r²SCAN+rVV10 predicts that potassium trithiostannate (K2SnS3) (Pnma) has a magnetic moment per atom of 0.00 μ_B/atom.
r2SCAN meta-GGA gives Mg2RhTe3 (P6_3/mmc) a magnetic moment per atom of 0.17 μ_B/atom.
r2SCAN meta-GGA predicts that Co3HfSi2 (C2/m) has a magnetic moment per atom of 0.00 μ_B/atom.
r2SCAN meta-GGA gives C4HfTa3 (Pm-3m) a magnetic moment per atom of 0.00 μ_B/atom.
DFT-LDA predicts that Fe3VZr2 (R-3m) (at 8 gigapascals) (remark: doubtful: the result may owe much to the strain of another method's geometry) has a magnetic moment per atom of 0.43 μ_B/atom.
r2SCAN meta-GGA gives MnN2Ti (Pnma) a magnetic moment per atom of 0.00 μ_B/atom.
r²SCAN+rVV10 gives Ni4PdPt3 (I4/mmm) a magnetic moment per atom of 0.63 μ_B/atom.
SCAN+rVV10 gives chromium nitride (CrN) (I4/mmm) a magnetic moment per atom of 0.00 μ_B/atom.
r²SCAN+rVV10 predicts that N4TaZr3 (Pm-3m) has a magnetic moment per atom of 0.00 μ_B/atom.
AM05 predicts that Br5ClCrCs2 (I4mm) (AFM stacking of FM (101) layers) has a magnetic moment per atom of 0.00 μ_B/atom.
r2SCAN meta-GGA predicts that Ca2La3N6Np (P-1) has a magnetic moment per atom of 0.17 μ_B/atom.
r²SCAN+U gives CaF6LiMo (P4_2nm) a magnetic moment per atom of 0.33 μ_B/atom.
optB86b-vdW+SOC predicts that Co6GeV (P4/mmm) has a magnetic moment per atom of 0.55 μ_B/atom.
r²SCAN+rVV10 predicts that Co3In2P4 (P-4m2) (remark: the magnetic order is undecided) has a magnetic moment per atom of 0.15 μ_B/atom.
MS-B86bl gives Ca2Ti2As2OCl2 (I4/mmm) (+1.5% biaxial strain in the (001) plane) a magnetic moment per atom of 0.17 μ_B/atom.
r2SCAN meta-GGA gives Ni3Pd4 (C2/m) a magnetic moment per atom of 0.56 μ_B/atom.